* In2 Ir1 Nd1 (space group Cmcm): r2SCAN Drude plasma energy 4.0 eV, RMS Fermi speed 0.48 ×10⁶ m/s, total DOS at the Fermi level (both spins) 0.60 per eV per atom, λ 0.53, transport electron-phonon coupling constant 0.54, λ_tr-weighted median phonon energy 9.3 meV
* In1 Pd1 Y1 (space group P-62m): r2SCAN Drude plasma energy 3.8 eV, RMS Fermi speed 0.36 ×10⁶ m/s, total DOS at the Fermi level (both spins) 0.91 per eV per atom, λ 0.75, transport electron-phonon coupling constant 0.73, λ_tr-weighted median phonon energy 13 meV
* Au2 Ga1 Mg1 (space group P63/mmc): r2SCAN Drude plasma energy 6.5 eV, RMS Fermi speed 1.19 ×10⁶ m/s, logarithmic average phonon frequency ω_log 10 meV, root-mean-square phonon energy ħω_2 weighted by electron–phonon coupling 14 meV, product λ⟨ω²⟩ of electron-phonon coupling strength and mean-square phonon energy 62 meV², λ-weighted median phonon energy 8.9 meV
* Cu2 Li1 P2 (space group I4/mmm): r2SCAN Drude plasma energy 4.9 eV, RMS Fermi speed 0.84 ×10⁶ m/s, total DOS at the Fermi level (both spins) 0.18 per eV per atom, λ 0.22, transport electron-phonon coupling constant 0.22, λ_tr-weighted median phonon energy 18 meV
* Ge2 In1 Sm2 (space group P4/mbm): r2SCAN Drude plasma energy 3.5 eV, RMS Fermi speed 0.52 ×10⁶ m/s, logarithmic average phonon frequency ω_log 11 meV, root-mean-square phonon energy ħω_2 weighted by electron–phonon coupling 14 meV, product λ⟨ω²⟩ of electron-phonon coupling strength and mean-square phonon energy 100 meV², λ-weighted median phonon energy 12 meV
* Dy1 Mg1 Sn1 (space group I4/mmm): r2SCAN Drude plasma energy 3.2 eV, RMS Fermi speed 0.53 ×10⁶ m/s, logarithmic average phonon frequency ω_log 14 meV, root-mean-square phonon energy ħω_2 weighted by electron–phonon coupling 16 meV, product λ⟨ω²⟩ of electron-phonon coupling strength and mean-square phonon energy 56 meV², λ-weighted median phonon energy 15 meV
* Ti1 W3 (space group Immm): PBEsol with spin–orbit coupling ω_p (E ∥ a) 6.2 eV, plasma energy ħω_p in the b direction 5.5 eV, Drude plasma energy ħω_p in the c direction 4.6 eV
* B2 YMg: r2SCAN Drude plasma energy 4.2 eV, RMS Fermi speed 0.39 ×10⁶ m/s, total DOS at the Fermi level (both spins) 1.23 per eV per atom, λ 0.38, transport electron-phonon coupling constant 0.47, λ_tr-weighted median phonon energy 12 meV
* Pd3 Te2 (space group R32): PBEsol with spin–orbit coupling ω_p (E ∥ a) 3.7 eV, Drude plasma energy ħω_p in the c direction 3.8 eV
* Cu2 In1 La2 (space group P4/mbm): r2SCAN ω_p (E ∥ a) 3.0 eV, Drude plasma energy ħω_p in the c direction 4.0 eV